Formula; Space group; Method; Result
Y8RuIn2; C2/m; r2SCAN; "states at the Fermi level per eV per atom of its element (Y 4d) 0.79; states at the Fermi level per eV per atom of its element (Ru 4d) 0.24; states at the Fermi level per eV per atom of its element (In 5s) 0.016; states at the Fermi level per eV per atom of its element (In 5p) 0.20"
monoclinic Sc4Ag; #12; r2SCAN; "states at the Fermi level per eV per atom of its element (Sc 3d) 1.05; states at the Fermi level per eV per atom of its element (Ag 4d) 0.094"